Compound, Symmetry, Case, Method, Remark, Result
FeCu7 intermetallic, "I4/mmm, No. 139", lattice parameters set to FePd7 values, PBEsol+DMFT, -, largest screened d-shell local moment in the paramagnetic phase 2.723 μ_B; maximum equal-time d-shell moment 2.828 μ_B
manganese cobalt arsenide MnCoAs, "Pnma, No. 62", -, DFT (r2SCAN), -, maximum ρλ over the transport axes 72.7 ×10⁻¹⁶ Ω m²; degree of transport spin polarisation 13 %
praseodymium nickel indium boride Pr4Ni2InB6, "R-3m, No. 166", -, DFT (r2SCAN), -, G 67 GPa; Young's modulus 163 GPa
amorphous Ge0.41Se0.27Te0.19Sn0.13, -, -, r2SCAN with HSE06's shift, "a learned potential made the glass; this method failed a lab check: Tauc gap, between like materials", calculated optical band gap (Tauc) 0.523 eV
Rb3La2PuTe6, C2/m, -, r2SCAN+rVV10, -, electron mass parallel to the b-axis 9.7 m_e; effective mass mn* for electrons 2° away from the a axis 37 m_e
potassium magnesium bismuth bromide KMgBiBr6, "P312, No. 149", at a pressure of 3 GPa, HSE06+BSE, -, lowest direct exciton binding energy 0.582 eV; E_opt (first bright exciton) 3.686 eV; refractive index at 589 nm including excitonic effects 2.252
thallium silver manganese bromide Tl2AgMnBr6, "R-3, No. 148", -, r2SCAN+U+rVV10, -, density of states at the Fermi level with spin-orbit coupling 0.15 per eV per atom
LaIrCuGa5, Imm2, -, DFT (r2SCAN), -, imaginary part of the dielectric constant due to interband transitions at 0.5 eV 72; imaginary part of the dielectric constant due to interband transitions at 0.75 eV 54; imaginary part of the dielectric constant due to interband transitions at 1 eV 44; imaginary part of the dielectric constant due to interband transitions at 1.25 eV 32; imaginary part of the dielectric constant due to interband transitions at 1.5 eV 23; imaginary part of the dielectric constant due to interband transitions at 2 eV 23